Simulation summary

| Compound | Space group | System | Theory | Remark | Result |
|---|---|---|---|---|---|
| SnTa2O6 | C2/c | - | r2SCAN+rVV10 | - | crystallographic density Dx 8.31 g/cm3; energy relative to competing phases -31 meV atom⁻¹; cohesive energy Ec 6.93 eV atom⁻¹ |
| non-crystalline Ge-Te-As (39 at.% Te and 22 at.% As, balance Ge) | - | - | r2SCAN+rVV10 | a learned potential made the glass | mass density ρm 5.33 g/cm3 |
| TlLa2NbMo2O12 | P-1 | - | r²SCAN | - | crystallographic density Dx 5.82 g/cm3; energy relative to competing phases 4 meV atom⁻¹; cohesive energy Ec 6.20 eV atom⁻¹ |
| non-crystalline AlCaON (37 at.% Al, 9.3 at.% Ca, 31.7 at.% O and 22 at.% N) | - | - | r2SCAN+rVV10 | a learned potential made the glass | dens. 3.036 g/cm3; E 154.415 GPa; avg. CN of cations 4.513; average distance between bonded atoms 1.999 Å; ΔEf -2.418 eV atom⁻¹ |
| InKSe₂ | C2/c | - | r2SCAN+rVV10 | - | crystallographic density Dx 4.14 g/cm3; energy relative to competing phases 13 meV atom⁻¹; cohesive energy Ec 3.34 eV atom⁻¹ |
| Ti3Mo4PtB8 | Pmmm | - | r²SCAN | - | crystallographic density Dx 8.19 g/cm3; energy relative to competing phases 38 meV atom⁻¹; cohesive energy Ec 6.52 eV atom⁻¹; electronic DOS g(EF) 0.49 per eV per atom |
| MgZnSi2P4O16 | C2/m | - | r²SCAN | - | crystallographic density Dx 3.621 g/cm3; average distance from each atom to its closest neighbor 1.575 Å; cell length a 14.50 Å; unit-cell parameter b 5.040 Å; lattice parameter c 7.561 Å; angle between the a and c axes of the conventional cell 119.3 deg |
| Pd3Pb2P | Cmc21 | - | r²SCAN | - | crystallographic density Dx 10.89 g/cm3; energy relative to competing phases -8 meV atom⁻¹; cohesive energy Ec 3.93 eV atom⁻¹; electronic DOS g(EF) 0.30 per eV per atom |
| Ba3MgO4 | Pnma | - | r2SCAN+rVV10 | - | crystallographic density Dx 5.83 g/cm3; cohesive energy Ec 5.26 eV atom⁻¹ |
| Ga₂CaTe₄ | Cccm | - | r2SCAN+rVV10 | - | crystallographic density Dx 5.26 g/cm3; energy relative to competing phases 22 meV atom⁻¹; cohesive energy Ec 3.42 eV atom⁻¹ |
| TiTa₂SiC₄ | P3m1 | P3m1 order with 10% unlike pairs | r²SCAN | - | crystallographic density Dx 7.806 g/cm3; average distance from each atom to its closest neighbor 1.995 Å; cell length a 3.288 Å; lattice parameter c 22.08 Å |
| amorphous As17Si5Se78 | - | - | a learned potential | - | dens. 4.028 g/cm3; atomic number density 32.029 atoms/nm³; mean coordination number 2.272 |
| MoBa₂F₇ | P1 | - | r2SCAN+U | - | crystallographic density Dx 5.16 g/cm3 |
| PtNi₂Sc₈ | C2/m | - | r²SCAN | - | crystallographic density Dx 5.10 g/cm3 |
| Mn₂GeVTe₂ | Cmcm | - | r2SCAN+rVV10 | - | crystallographic density Dx 6.44 g/cm3; energy relative to competing phases 176 meV atom⁻¹; cohesive energy Ec 3.80 eV atom⁻¹; electronic DOS g(EF) 0.40 per eV per atom |
| a-Co-B-Fe (26 at.% B and 20 at.% Fe, balance Co) | - | - | r²SCAN | a learned potential made the glass | mass density ρm 7.93 g/cm3 |
| Fe₂MnB₄ | Immm | - | r2SCAN+rVV10 | - | crystallographic density Dx 6.32 g/cm3; energy relative to competing phases 31 meV atom⁻¹; cohesive energy Ec 5.79 eV atom⁻¹; electronic DOS g(EF) 0.26 per eV per atom |
| amorphous Co77B12P11 | - | - | r²SCAN | a learned potential made the glass | mass density ρm 8.15 g/cm3 |
| ZrHfB | P2/c | 2 + 2 superlattice | r²SCAN | - | crystallographic density Dx 9.374 g/cm3; average distance from each atom to its closest neighbor 2.476 Å; cell length a 11.47 Å; unit-cell parameter b 6.371 Å; lattice parameter c 5.513 Å; angle between the a and c axes of the conventional cell 99.23 deg |
| NiLi₅O₄ | Pmmn | - | r2SCAN+U | - | crystallographic density Dx 2.77 g/cm3 |
| Al₂Ga₂Li₅ | P3̄m1 | - | GGA-PBEsol | - | crystallographic density Dx 2.80 g/cm3; energy relative to competing phases -18 meV atom⁻¹; electronic DOS g(EF) 0.16 per eV per atom |
| non-crystalline ITZO (Zn:In:Sn = 41:38:21) | - | - | r2SCAN+rVV10 | a learned potential made the glass | dens. 6.495 g/cm3; E 107.138 GPa; avg. CN of cations 5.163; average distance between bonded atoms 2.081 Å; ΔEf -1.700 eV atom⁻¹ |
| beta-PbLi | Pm3̄m | - | r²SCAN | - | crystallographic density Dx 8.01 g/cm3; energy relative to competing phases -27 meV atom⁻¹; cohesive energy Ec 2.52 eV atom⁻¹; electronic DOS g(EF) 0.32 per eV per atom |
| non-crystalline Te-Se-Ge (29 at.% Se and 5 at.% Ge, balance Te) | - | - | r2SCAN+rVV10 | - | dens. 5.296 g/cm3; E 17.843 GPa; mean coordination number 2.267; average distance between bonded atoms 2.674 Å; ΔEf 0.071 eV atom⁻¹ |